DFT results

According to r²SCAN+U, triclinic Li1 Mn2 O6 P1 (P-1, #2) has a unit cell volume (Z = 2) of 204.6 Å³.